r²SCAN run on Nb2Si in Pnma finished: net moment m per formula unit = 0.00 μ_B
r²SCAN run on LiNbN2 in Pc finished: net moment m per formula unit = 0.00 μ_B
r²SCAN+rVV10 run on Sr3Cu2Zn2P4 in P-3m1 finished: net moment m per formula unit = 0.00 μ_B
LDA run on MoFe2Al in Fm-3m (remark: other calculations of this phase find no net moment) finished: net moment m per formula unit = 0.73 μ_B
vdW-DF-cx run on ThSn2O4 in I4/mmm finished: net moment m per formula unit = 0.00 μ_B
r²SCAN run on Hg3Cd2Te5 in P3221 finished: net moment m per formula unit = 0.00 μ_B
r²SCAN run on Ti2TaVN6 in Pmn21 finished: net moment m per formula unit = 0.00 μ_B
r²SCAN run on TiTa6V12WS38 in P-3 finished: net moment m per formula unit = 18.00 μ_B
r²SCAN+rVV10 run on Ba2Mg2Sb2Te in R-3m finished: net moment m per formula unit = 0.00 μ_B
r²SCAN+rVV10 run on Li2Se2 in P63/mmc finished: net moment m per formula unit = 0.00 μ_B
r²SCAN run on La6In2ON in Fm-3m finished: net moment m per formula unit = 0.00 μ_B
r²SCAN run on Fe3Co2 in R-3m finished: net moment m per formula unit = 12.14 μ_B
r²SCAN run on HfNbFe3Rh in R3m finished: net moment m per formula unit = 0.00 μ_B
r²SCAN run on Y6AsO12 in R-3 finished: net moment m per formula unit = 1.00 μ_B
r²SCAN+rVV10 run on MnTh2S5 in C2/c finished: net moment m per formula unit = 0.00 μ_B
r²SCAN+rVV10 run on C38H30CuN4O4 in P-1 finished: net moment m per formula unit = 1.00 μ_B